According to r2SCAN, Ru3CoNi2 (Pmmm) (remark: another spin order may be lower) has a total spin moment of 3.12 μB/formula unit.

According to optB88-vdW, CoAg2NiAl4 (Pmmm) has a total magnetic moment of 0.19 μB/formula unit.

According to PBEsol, Co₃PdNi₂ (P6̄m2, no. 187) (remark: another spin order may be lower) has a total spin moment of 7.00 μB/formula unit.

At the LDA level, C15 HfCo₂ shows a magnetic moment of 0.00 μB/formula unit.

According to PBE, VFe₅AlSi (P4/nmm, no. 129) has a net moment of 4.11 μB/formula unit.

According to r2SCAN+U, V₂O₅ (Cc, no. 9) has a total magnetic moment of 0.00 μB/formula unit.

According to optPBE-vdW, Sr₂ScRuO₆ (Fm3̄m, no. 225) (remark: not the ground state) has a total spin moment per formula unit of 2.77 μB.

According to r2SCAN, GaAl(PO₄)₂ (P3₂21, no. 154) has a total magnetization of 0.00 μB per formula unit.

According to r2SCAN, CaMgSn (Pnma) has a total magnetization of 0.00 μB per formula unit.

According to r2SCAN, GaTi2Nb3O13 (P2/m) has a total magnetic moment per formula unit of 0.00 μB.

According to r2SCAN+rVV10, Ba₂SrUO₆ (R3̄, no. 148) has a magnetic moment of 0.00 μB per formula unit.

At the r2SCAN+rVV10 level, VRe₂O₉ (P4/ncc, no. 130) shows a magnetic moment per formula unit of 0.00 μB.

According to r2SCAN+rVV10, RbK3Pd2P2 (Pm) has a total spin moment of 1.0 μB per formula unit.

At the r2SCAN level, FeNi₈ (P3̄1m, no. 162) shows a magnetic moment per formula unit of 8.58 μB.

At the r2SCAN+U level, Li₂MnSn₃O₈ (R3̄m, no. 166) shows a total spin moment of 0.00 μB per formula unit.

At the r2SCAN level, Ba₄Sr₅Mn₈TiO₂₇ (R3m, no. 160) shows a total magnetization of 0.00 μB per formula unit.

At the r2SCAN+rVV10 level, CrPoI (P3̄m1, no. 164) shows a magnetic moment per formula unit of 0.00 μB.

According to PBEsol, Co₃Ni₂O₈ (C2/m, no. 12) (remark: other calculations of this phase find no net moment) has a total magnetic moment of 4.78 μB per formula unit.

At the r2SCAN+rVV10 level, Li2MgZrO4 (Imm2) shows a magnetic moment of 0.00 μB per formula unit.

According to PBE+U, SrCa2Cr2O7 (Cmcm) has a net magnetic moment of 0.00 μB/formula unit.

According to r2SCAN, Nb₂Mo₂MnBeAlSi (Fmmm, no. 69) has a total spin moment of 0.00 μB/formula unit.

According to PBEsol, YScCr₂O₈ (I4̄m2, no. 119) (remark: another spin order may be lower) has a net moment of 1.99 μB/formula unit.

According to r2SCAN, Fe₃Pt₄In (Pmmm, no. 47) (remark: another spin order may be lower) has a magnetic moment of 10.64 μB/formula unit.

According to r2SCAN+rVV10, Rb₂NiPtCl₆ (Fm3̄m, no. 225) has a total spin moment of 0.00 μB per formula unit.

At the r2SCAN+D3 level, Bi₂TeS₂ (R3̄m, no. 166) shows a magnetic moment of 0.00 μB per formula unit.

At the r2SCAN level, B3AsSe3S3 (Pa-3) shows a total magnetic moment of 0.00 μB per formula unit.

At the rMS-RPBEl level, CuCoAl (P6̄2m, no. 189) (remark: another spin order may be lower) shows a total spin moment of 0.90 μB per formula unit.

At the r2SCAN level, LaMnNi₄ (P6₂22, no. 180) (remark: the magnetic order is undecided) shows a net magnetic moment of 1.63 μB/formula unit.

According to r2SCAN+U, BaY₂NiO₅ (Immm, no. 71) has a net moment of 0.00 μB/formula unit.

According to PBE, Th₃Sn₂ (P4/mbm, no. 127) has a magnetic moment per formula unit of 0.00 μB.

According to r2SCAN+U, Ag5Co2F12 (C2/m) has a net moment of 0.00 μB/formula unit.

According to r2SCAN, KRu₂As₂ (I4/mmm, no. 139) has a net magnetic moment per f.u. of 0.00 μ_B.